Calculated properties

IrBiTe (Pca21) was studied in DFT-PBEsol (remark: without LO-TO splitting), where its top optical phonon equals 192 cm-1.
AlAu4Y2Ca (R-3m, rhombohedral) was studied in DFT (r2SCAN), where its nearest neighbours (Au–Al) equals 2.73 Å, its nearest neighbours (Y–Au) equals 2.96 Å and its nearest neighbours (Ca–Au) equals 3.03 Å.
Ta4W3Pd (Pmmm) was studied in DFT (r2SCAN), where its bulk modulus equals 248 GPa.
SbGa4NAs4 (R3m, rhombohedral) was studied in DFT (r2SCAN), where its energy of formation equals -0.20 eV/atom.
Within DFT (r2SCAN), a (11-20)-oriented surface of Co2RhLa6 (P-31m, trigonal) (d_slab = 10.4 Å) is found to have a density of states within about 0.2 eV of the Fermi level of 0.857 states/eV per atom.
CoBPO6H2 (P3121, trigonal) was studied in r2SCAN+U shifted to the HSE06 gap, where its refractive index at 589 nm (across c) equals 1.64 and its refractive index at 589 nm (along c) equals 1.67.
Within r2SCAN with HSE06 band edges, O-site N in Rb2In2Te6O16 (P-1, triclinic) (Wyckoff position 2i (0.23, 0.57, 0.73), at the chemical potential limit that most favours the defect) is found to have a formation energy with Fermi level in mid gap of 3.15 eV.
Within DFT (r2SCAN), Al4Pd6Ca (P-6m2, hexagonal) is found to have an interband ε2 (0.5 eV) of 92, an interband ε2 (0.75 eV) of 55, an interband ε2 (1 eV) of 44, an interband ε2 (1.25 eV) of 25, an interband ε2 (1.5 eV) of 21 and an interband ε2 (2 eV) of 14.
WSrBa2O6 (Fm-3m, cubic) was studied in r2SCAN shifted to the HSE06 gap, where its onset of direct absorption at 10 per μm equals 4.91 eV, its direct absorption at 589 nm equals 0.00 per μm and its efficiency of an ideal solar cell 0.5 μm thick by direct absorption equals 0.0 %.
Zn4CuZr5 (P4/mmm, tetragonal) was studied in DFT (r2SCAN), where its elastic constant (C11) equals 146 GPa, its elastic constant (C12) equals 96.8 GPa, its elastic constant (C13) equals 103 GPa, its elastic constant (C33) equals 145 GPa, its elastic constant (C44) equals 63.3 GPa and its elastic constant (C66) equals 52.9 GPa.
Hf2AsN (P63/mmc) was studied in DFT (r2SCAN), where its states at the Fermi level equals 0.14 per eV per atom.
Ru5MgSi4 (P4/mmm, tetragonal) was studied in DFT (r2SCAN), where its unscreened plasma energy of free electrons equals 5.44 eV, its least unscreened plasma energy over polarisations equals 3.28 eV, its lowest plasmon equals 23.59 eV, its sunlight absorbed by an opaque piece equals 44 %, its daylight through a 10 nm film equals 39 % and its width of hyperbolic range equals 0.00 eV.
Within DFT (r2SCAN), Al2AuY (Cmcm, orthorhombic) is found to have a theoretical band gap of 0.00 eV.
Ga2Er (P6/mmm, hexagonal) was studied in DFT (r2SCAN), where its absorption of a small sphere in water (400 to 700 nm) equals 13 μm²/μm³ and its absorption of a small sphere in water (700 to 1350 nm) equals 7.5 μm²/μm³.
Within DFT (r2SCAN), FeAgZn6 (P4/mmm) is found to have a resistivity times mean free path along worst axis of 31.6 ×10⁻¹⁶ Ω m².
Within HSE06 + SOC, the InxAl1−xP (x = 0.9375)/InxGa1−xAs (x = 0.5) heterojunction (substrate: InP(001)) is found to have an electron barrier from the first layer into the second of -0.379 eV, a hole barrier from the first layer into the second of -0.452 eV, a theoretical first layer's gap of 1.483 eV and a theoretical second layer's gap of 0.652 eV.